Computed values

formula, symmetry, case, method, result
Ag4PdF7, "P1, triclinic", -, DFT (r2SCAN), stiffness matrix element C11 73.1 GPa; stiffness matrix element C12 60.1 GPa; stiffness matrix element C13 53.5 GPa; stiffness matrix element C22 80.2 GPa; stiffness matrix element C23 62.8 GPa; stiffness matrix element C33 94.2 GPa
LiTi2O4, "P-1, triclinic", "(112)-oriented surface, on: anion", r2SCAN+U, energy of adsorption E_ad of H bound to an anion 0.30 eV
Na2N2O3, "P-1, triclinic", -, r2SCAN+rVV10, rigidity modulus 16 GPa; modulus of elasticity 43 GPa
PdSbAs, P213, -, DFT (r2SCAN), density 8.13 g/cm3; decomposition energy (negative if stable) 11 meV per atom; atomisation energy per atom 3.51 eV atom⁻¹; density of states at the Fermi energy 0.25 per eV per atom